Ga2HgO2Se2 in P1 / DFT-HSE06 / calculated band gap: 1.37 eV
AgAl2CuIr2 in P4mm / DFT-PBEsol / calculated band gap: 0.00 eV
Bi2F6O2 in Cmce / r2SCAN+rVV10 / calculated band gap: 2.48 eV
Ba5Ca, slab model of the (10-10) surface, about 13 Å thick ({11-20} on the underlying hexagonal axes), with La for the outermost Ba / DFT-HSE06 / calculated band gap: 0.00 eV
Ag3Cd in Pm-3m, on the lattice of Ag3In / DFT-HSE06 / calculated band gap: 0.00 eV
O4PbSr3 in Amm2 / rVV10 / calculated band gap: 1.74 eV
AuCuPd4 in P4/mmm, (101) surface, 10.7 Å film / DFT (LDA) / calculated band gap: 0.00 eV
Na3Ca2PaO6 in C2/m / DFT-HSE06 / calculated band gap: 5.45 eV